First-principles data

Crystal	Symmetry	Case	Method	Computed electronic band gap [eV]
NiFeTi4	P4/mmm, No. 123	(101) surface plane, slab thickness = 11.3 Å	r2SCAN+rVV10	0.00
Al3Zr3C	Fd-3m, No. 227	-	r2SCAN	0.00
Nb2Tl5S4Br9	Immm, No. 71	-	HSE06	2.60
UCe2Ca3N6	C2/m, No. 12	-	r2SCAN	0.00
KLuCu2Sb2	P-3m1	-	HSE06	0.00
Mg5HgSSe5	R3	-	B3LYP	3.18
BaSeHI	C2/m, No. 12	-	HSE06	4.28
Pb2BaF6	Immm, No. 71	at 7.5 gigapascals	r2SCAN0	6.63